Computed values

U4CoGa12 (Im-3m) | r²SCAN | DOS at E_F with SOC 0.32 per eV per atom